First-principles data

According to r²SCAN+D3(BJ), KZnSb in P-6m2 has a computed direct band gap of 0.935 eV.
At the r2SCAN meta-GGA level, MgZn2WO6 in R3, #146 (absolute temperature 300 K) shows a median heat-carrier MFP of 22 nm, a median phonon group velocity (heat-carrying modes) of 3.1 km/s and a median lifetime of heat-carrying phonons of 8.6 ps.
According to r2SCAN meta-GGA, SrLa2MgRu in P4/mmm, #123 has an interband ε_2 averaged over 800–2500 nm of 37.
At the r²SCAN + spin-orbit coupling level, CB electrons in thallium(I) orthovanadate in Imm2, #44 shows a Seebeck coefficient S at T = 600 K and doping concentration 1e+18 cm⁻³ of -754 μV K⁻¹, a Seebeck coefficient S at T = 600 K and doping concentration 1e+19 cm⁻³ of -556 μV K⁻¹, a Seebeck coefficient S at T = 600 K and doping concentration 1e+20 cm⁻³ of -358 μV K⁻¹ and a Seebeck coefficient S at T = 600 K and doping concentration 1e+21 cm⁻³ of -164 μV K⁻¹.
According to r2SCAN meta-GGA, the (111) surface of Ta4NbB6 in Cmmm has a γ_surf of 3.06 J/m².
At the r²SCAN with HSE06 band edges level, a Sb_Sn center in TiSn9O20 in C2/m, #12 (site multiplicity 4, Wyckoff letter i, coordinates 0.4, 0, 0.9) shows a (0/+) donor level above the valence band of 3.25 eV and a (0/+) donor level below the conduction band of 0.02 eV.
At the r2SCAN meta-GGA level, Ca3SSe2 in Immm, #71 shows an a of 4.137 Å, a length of lattice vector b of 5.862 Å, a c-axis lattice parameter of 12.43 Å, a crystallographic density D_x of 3.419 g cm⁻³, an average nearest-neighbor distance ⟨d_NN⟩ of 2.903 Å and a Ca–neighbour distance averaged over the 6 closest atoms of 2.929 Å.
According to r²SCAN and HSE06, copper germanate in R-3, #148 has a static dielectric constant κ of 4.4.
At the r2SCAN meta-GGA level, Ti5AlSn3 in P6_3/mcm, #193 shows a cell volume per atom of 18.2 A^3/atom.
According to r2SCAN meta-GGA, LaPdCu2Ga2 in Cmmm has a free-carrier plasma frequency of 4.99 eV, a root-mean-square Fermi velocity of 5.59 ×10⁵ m/s, a ρ_0λ product of 11.8 ×10⁻¹⁶ Ω m², an ω_p,min of 4.03 eV, a max. plasma freq. of 6.13 eV and a resistivity–mean free path product along the best axis of 8.49 ×10⁻¹⁶ Ω m².
At the perturbation theory (r²SCAN) level, Ag2In2SeS3 in C2, #5 shows an ε_inf specified in the AMSET settings of 7.0.
At the HSE06 hybrid DFT level, Li2TeF6 in P-31m, #162 shows a formation enthalpy of -2.49 eV atom⁻¹.
According to r2SCAN meta-GGA, ScAgAs2 in P4/nmm, #129 has a Sc 3d partial density of states at the Fermi level per eV per Sc atom of 0.22, an Ag 4d partial density of states at the Fermi level per eV per Ag atom of 0.053, an As 4s partial density of states at the Fermi level per eV per As atom of 0.022 and an As 4p partial density of states at the Fermi level per eV per As atom of 0.32.
According to r²SCAN + spin-orbit coupling, p-type conduction in Cd2ZnS3 in Imm2, #44 has a Seebeck coefficient S at T = 300 K and doping concentration 1e+18 cm⁻³ of 543 μV K⁻¹, a Seebeck coefficient S at T = 300 K and doping concentration 1e+19 cm⁻³ of 351 μV K⁻¹, a Seebeck coefficient S at T = 300 K and doping concentration 1e+20 cm⁻³ of 189 μV K⁻¹ and a Seebeck coefficient S at T = 300 K and doping concentration 1e+21 cm⁻³ of 72 μV K⁻¹.
At the HSE06 hybrid DFT level, CuMgMn3O8 in Cm shows a largest magnitude of the magnetisation integrated over one Mn-centred atomic sphere of 2.67 μB, a largest magnitude of the magnetisation integrated over one Cu-centred atomic sphere of 0.73 μB and a largest magnitude of the magnetisation integrated over one O-centred atomic sphere of 0.12 μB.
According to r2SCAN meta-GGA, Y3Ni2Si4 in C2/m, #12 has a spectral width of the hyperbolic regime of 0.00 eV and an interband ε_2 averaged over 800–2500 nm of 29.
According to r2SCAN meta-GGA, Y3Rh4Zn in P4/mmm has a reflectance at 450 nm of 36 %, a reflectance at 550 nm of 46 %, a reflectance at 633 nm of 54 % and a reflectance at 650 nm of 55 %.
According to r2SCAN meta-GGA, NaIrF6 in R-3, #148 (under uniaxial strain of -1.5% in the [1-100] direction) (remark: doubtful: the cells may be in different spin or electronic states, so their differences needn't come from the stated change) has a lowest q = 0 optical phonon frequency ν_opt (minus sign if imaginary) of 82.57 cm⁻¹.
Experimentally, CaMg(AsO4)F (C2/c) has a refractive index of 1.66 (tilasite, single crystal, at 589 nm, single listed index). At the r²SCAN shifted to the HSE06 gap level, tilasite (CaMg(AsO4)F) shows a refractive index along a* (λ = 589 nm) of 1.66, a refractive index along the c axis at 589 nm of 1.69 and a n_b(589 nm) of 1.70.
According to DFT (PBEsol), Ru3Pt2Ni in Cm, #8 has an a of 9.784 Å, a length of lattice vector b of 2.705 Å, a c-axis lattice parameter of 6.302 Å, a crystallographic density D_x of 15.43 g cm⁻³, an average nearest-neighbor distance ⟨d_NN⟩ of 2.616 Å and a β (conventional cell) of 103.8 °.
At the r2SCAN meta-GGA level, BaSrGe in P4/nmm, #129 shows a ratio of bulk modulus to shear modulus of 2.06, a longitudinal speed of sound of 3.13 km/s, a shear-wave speed c_s of 1.70 km/s, a mean acoustic wave velocity of 1.89 km/s, a Debye temperature of 168 K and a minimum lattice thermal conductivity κ_min of 0.32 W/(m·K).
At the r2SCAN meta-GGA level, Pb incorporated on Ge or Si sites at the boundary between the Si0.5Ge0.5 layer and the underlying Si(110) (sheet concentration of 1.19×10¹⁴ atoms/cm²) (remark: the alloy is an ordered stand-in) shows a substitutional impurity energy on the germanium site in the bulk region of Si0.5Ge0.5, referenced to the principal interface site of 0.05 eV and a substitutional impurity energy on the silicon site in the bulk region of Si0.5Ge0.5, referenced to the principal interface site of 0.02 eV.
According to r²SCAN+rVV10, Lu6MoSb2 in P-62m, #189 has a DOS at the Fermi level of 0.26 per eV per atom.
According to r2SCAN meta-GGA, CaPd3Si2 in Imma, #74 has a reflectance at 450 nm of 44 %, a reflectance at 550 nm of 44 %, a reflectance at 633 nm of 39 % and a reflectance at 650 nm of 40 %.